Simulation summary

Formula & Space group & Method & Result \\
\hline
Cs2AgCuCl4 & Fddd & r2SCAN+rVV10 & number of 3p electrons per chlorine atom in filled states 5.7; band center ε_3p − E$_{VBM}$ of occupied Cl states -3.55 eV \\
Ca$_3$Ag$_4$Si$_2$ & C2/m & r2SCAN & number of 4d electrons per silver atom in filled states 9.8; Ag 4d-band center vs. E$_F$ (occupied states) -5.02 eV; number of 3p electrons per silicon atom in filled states 3.8; Si 3p-band center vs. E$_F$ (occupied states) -1.99 eV \\
Nb$_2$MoO$_8$ & P1 & r2SCAN & number of 4d electrons per niobium atom in filled states 2.5; band center ε_4d − E$_{VBM}$ of occupied Nb states -3.65 eV; number of 4d electrons per molybdenum atom in filled states 3.3; band center ε_4d − E$_{VBM}$ of occupied Mo states -4.64 eV; number of 2p electrons per oxygen atom in filled states 4.8; band center ε_2p − E$_{VBM}$ of occupied O states -2.60 eV \\
Ga$_2$GeS & I$\bar{4}$2d & r2SCAN & number of 4s electrons per gallium atom in filled states 1.1; band center ε_4s − E$_{VBM}$ of occupied Ga states -6.40 eV; number of 4p electrons per gallium atom in filled states 1.7; number of 4s electrons per germanium atom in filled states 1.2; band center ε_4s − E$_{VBM}$ of occupied Ge states -8.36 eV; number of 4p electrons per germanium atom in filled states 3.0 \\
BaSrNb2O6 & P4/mmm & r2SCAN & number of 5p electrons per barium atom in filled states 5.9; Ba 5p-band center vs. E$_F$ (occupied states) -14.22 eV; number of 4d electrons per niobium atom in filled states 3.0; Nb 4d-band center vs. E$_F$ (occupied states) -5.36 eV; number of 2p electrons per oxygen atom in filled states 5.0; O 2p-band center vs. E$_F$ (occupied states) -5.94 eV \\
BaCeAlS4 & P21/m & r2SCAN+rVV10 & number of 3p electrons per sulfur atom in filled states 4.9; band center ε_3p − E$_{VBM}$ of occupied S states -3.05 eV \\
Cs$_3$Bi$_2$PuTe$_6$ & C2/m & r2SCAN+rVV10 & number of 5p electrons per cesium atom in filled states 6.0; band center ε_5p − E$_{VBM}$ of occupied Cs states -8.87 eV; number of 6s electrons per bismuth atom in filled states 2.0; band center ε_6s − E$_{VBM}$ of occupied Bi states -10.51 eV; number of 6p electrons per bismuth atom in filled states 2.5; number of 6d electrons per plutonium atom in filled states 2.0 \\
HfMn2SiC & Cmcm & r2SCAN & number of 5d electrons per hafnium atom in filled states 2.9; number of 3d electrons per manganese atom in filled states 5.9; Mn 3d-band center vs. E$_F$ (occupied states) -2.48 eV; number of 3p electrons per silicon atom in filled states 3.1; Si 3p-band center vs. E$_F$ (occupied states) -4.03 eV; number of 2p electrons per carbon atom in filled states 3.4 \\